Q: What does r2SCAN meta-GGA give for Ru3Ta2Sc [P4/mmm]?
A: The E_hull is 26 meV/atom, the cohesive energy (E_coh) is 7.04 eV atom⁻¹, the DOS at E_F is 0.43 per eV per atom, the unrenormalised electronic heat capacity coefficient is 6.00 mJ/(mol K²), the D_calc is 12.35 g/cc and the SOC-corrected formation energy is -0.576 eV atom⁻¹.

Q: What does r²SCAN+rVV10 give for K5Rb4As3 [C2/m]?
A: The E_hull is 98 meV/atom, the cohesive energy (E_coh) is 1.78 eV atom⁻¹, the DOS at E_F is 0.02 per eV per atom, the unrenormalised electronic heat capacity coefficient is 0.6 mJ/(mol K²) and the D_calc is 2.55 g/cc.

Q: What does r2SCAN meta-GGA give for VCo2Ni [R-3m]?
A: The C_V at 50 K is 10.8 J/(mol K), the C_V at 100 K is 46.4 J/(mol K), the C_V at 200 K is 80.4 J/(mol K), the C_V at 298 K is 90.4 J/(mol K), the C_V at 600 K is 97.2 J/(mol K) and the C_V at 1000 K is 98.8 J/(mol K).

Task: estimate the PBEsol+DMFT result for the (100) MoNbO4 surface [I-4m2] (4.0 Å film).
Answer: Sommerfeld constant 21.810 mJ/(mol K²)

Q: What does r2SCAN meta-GGA give for CuZr4 [I4/m]?
A: The E_hull is 67 meV/atom, the cohesive energy (E_coh) is 5.34 eV atom⁻¹, the DOS at E_F is 1.11 per eV per atom, the unrenormalised electronic heat capacity coefficient is 13.05 mJ/(mol K²) and the D_calc is 6.83 g/cc.

Task: estimate the PBEsol+DMFT result for MoSbBi [I4/mmm] (+0.5% biaxial strain in the (001) plane).
Answer: Sommerfeld constant 3.696 mJ/(mol K²)

Task: estimate the r2SCAN meta-GGA result for NiCuBiS3 [P212121].
Answer: vibrational entropy at 50 K 25.8 J/(mol K), vibrational entropy at 100 K 67.2 J/(mol K), vibrational entropy at 200 K 138.6 J/(mol K), vibrational entropy at 298 K 190.2 J/(mol K), vibrational entropy at 600 K 289.8 J/(mol K) and vibrational entropy at 1000 K 364.8 J/(mol K)

Task: estimate the r2SCAN meta-GGA result for SnMnPd2 [P4/mmm].
Answer: E_hull 49 meV/atom, cohesive energy (E_coh) 4.15 eV atom⁻¹, DOS at E_F 0.39 per eV per atom, unrenormalised electronic heat capacity coefficient 3.68 mJ/(mol K²), D_calc 9.72 g/cc and SOC-corrected formation energy -0.474 eV atom⁻¹

Task: estimate the PBEsol+DMFT result for full-Heusler SnFe2Ti.
Answer: Sommerfeld constant 1.284 mJ/(mol K²)

Task: estimate the DFT (PBEsol) result for AgPd [Pm-3m].
Answer: mean coefficient of linear thermal expansion at T = 300 K 13.38 ppm/K, average Grüneisen parameter at 300 K 2.366, isobaric heat capacity at 300 K 50.16 J/(mol K) and absolute entropy at 298.15 K 78.80 J/(mol K)

Task: estimate the DFT (PBEsol) result for AlGa2InSb4 [I-4].
Answer: lowest Γ-point phonon frequency excluding acoustic modes (imaginary reported as negative) 47.05 cm-1, mean coefficient of linear thermal expansion at T = 300 K 5.054 ppm/K, average Grüneisen parameter at 300 K 0.580, isobaric heat capacity at 300 K 189.76 J/(mol K) and absolute entropy at 298.15 K 310.32 J/(mol K)

Q: What does r2SCAN meta-GGA give for MoLi4O5 [P-1]?
A: The C_V at 50 K is 13 J/(mol K), the C_V at 100 K is 57 J/(mol K), the C_V at 200 K is 140 J/(mol K), the C_V at 298 K is 185 J/(mol K), the C_V at 600 K is 229 J/(mol K) and the C_V at 1000 K is 242 J/(mol K).

Task: estimate the r2SCAN meta-GGA result for MnNi4Pd [F-43m].
Answer: E_hull 105 meV/atom, cohesive energy (E_coh) 4.40 eV atom⁻¹, DOS at E_F 0.91 per eV per atom, unrenormalised electronic heat capacity coefficient 12.84 mJ/(mol K²) and D_calc 9.11 g/cc

Q: What does r2SCAN meta-GGA give for BiPd8Ca3 [R3m]?
A: The E_hull is 31 meV/atom, the cohesive energy (E_coh) is 4.02 eV atom⁻¹, the DOS at E_F is 0.63 per eV per atom, the unrenormalised electronic heat capacity coefficient is 17.8 mJ/(mol K²), the D_calc is 8.67 g/cc and the SOC-corrected formation energy is -0.565 eV atom⁻¹.

Q: What does r2SCAN meta-GGA give for AlAg3Y6 [P21/m]?
A: The E_hull is 54 meV/atom, the cohesive energy (E_coh) is 3.93 eV atom⁻¹, the DOS at E_F is 0.72 per eV per atom, the unrenormalised electronic heat capacity coefficient is 16.9 mJ/(mol K²) and the D_calc is 5.64 g/cc.

Q: What does r2SCAN meta-GGA give for InBiSbO6 [P42nm]?
A: The E_hull is 70 meV/atom, the cohesive energy (E_coh) is 4.15 eV atom⁻¹, the DOS at E_F is 0.24 per eV per atom, the unrenormalised electronic heat capacity coefficient is 5.13 mJ/(mol K²), the D_calc is 7.54 g/cc and the SOC-corrected formation energy is -1.395 eV atom⁻¹.